Simulation summary

Calculations on orthorhombic Ca$_2$CeO$_4$ (Pbam) with r²SCAN shifted to the HSE06 gap yield a refractive index along the a axis at 589 nm of 1.97, a refractive index at 589 nm for light polarized along b of 2.02 and a n$_c$(589 nm) of 2.01.
Calculations on monoclinic ScZrIn$_3$ (P2$_1$/c) with DFT-r2SCAN yield an electric field gradient (EFG) V$_{zz}$ at scandium nuclei of -1.28 ×10²¹ V/m², an asymmetry parameter of the electric field gradient at Sc of 0.50, an absolute value of the nuclear quadrupole coupling constant of scandium of 6.81 MHz, a highest nuclear quadrupole resonance frequency of scandium of 1.42 MHz, an electric field gradient (EFG) V$_{zz}$ at zirconium nuclei of 4.31 ×10²¹ V/m² and an asymmetry parameter of the electric field gradient at Zr of 0.26.
Calculations on Zr3Rh2 (P4/mmm) with DFT-r2SCAN yield an electron population outside the atomic regions per formula unit of 0.07.
Calculations on monoclinic In$_4$As$_2$NP (Cm) (+2% strain applied along the [001] axis) with DFT-HSE06 yield an atomic volume of 24.2 Å^3/atom.
Calculations on Li on the Zn site (Li$_{Zn}$) in cubic Cd$_7$ZnTe$_8$ (F$\bar{4}$3m) with r²SCAN+rVV10 with HSE06 band edges yield a (1-/0) charge transition level above the VBM of 0.08 eV and a (1-/0) charge transition level below the CBM of 1.53 eV.
With r²SCAN with HSE06 band edges, we obtain for a Pd-on-Na antisite (Pd$_{Na}$) in monoclinic Na$_2$PdP$_2$O$_7$ (C2/c) (at the chemical potential limit most favorable to the defect) a formation energy (charge +2, Fermi level at VBM) of 0.55 eV, a formation energy (charge 0, Fermi level at VBM) of 1.00 eV and a formation energy (charge -1, Fermi level at VBM) of 4.48 eV.
With DFT-r2SCAN, we obtain for rhombohedral In$_3$AlO$_6$ (R$\bar{3}$) a theoretical smallest valence-to-conduction band separation at the same k-point of 2.51 eV.
With r²SCAN+rVV10, we obtain for triclinic C$_{10}$H$_{10}$ClFN$_2$OS (P$\bar{1}$) a number of electrons in occupied 2p states per N atom of 3.6, a nitrogen 2p band centre (filled states only, valence band top at zero) of -6.43 eV, a number of electrons in occupied 3p states per S atom of 4.4, a sulfur 3p band centre (filled states only, valence band top at zero) of -1.36 eV, a number of electrons in occupied 3p states per Cl atom of 5.2 and a chlorine 3p band centre (filled states only, valence band top at zero) of -2.68 eV.
With r²SCAN+rVV10 and r²SCAN, we obtain for rhombohedral MgCdTe$_2$ (R3m) an average LO phonon energy of 25 meV.
Calculations on Ca2In3Ga2 (C2/m) with DFT-r2SCAN yield a volume-normalized absorption cross section of a small nanosphere in water (400–700 nm) of 14 μm²/μm³ and a volume-normalized absorption cross section of a small nanosphere in water (700–1350 nm) of 3.7 μm²/μm³.
Calculations on monoclinic RbRaNbS$_4$ (P2$_1$/m) with r²SCAN+rVV10 yield an electric field gradient (EFG) V$_{zz}$ at rubidium nuclei of 1.21 ×10²¹ V/m², an asymmetry parameter of the electric field gradient at Rb of 0.62, an absolute value of the nuclear quadrupole coupling constant of rubidium of 3.91 MHz, a highest nuclear quadrupole resonance frequency of rubidium of 2.08 MHz, an electric field gradient (EFG) V$_{zz}$ at radium nuclei of -14.7 ×10²¹ V/m² and an asymmetry parameter of the electric field gradient at Ra of 0.49.
Calculations on Li on the Zn site (Li$_{Zn}$) in monoclinic Zn$_3$Mo$_2$O$_9$ (P2$_1$/m) (Wyckoff site 2e at 0.1, 0.25, 0.76, growth conditions giving the lowest defect formation energy) with r²SCAN with HSE06 band edges (remark: further charges may be stable) yield a formation energy (charge +1, Fermi level at VBM) of 2.72 eV and a formation energy (charge -1, Fermi level at VBM) of 2.75 eV.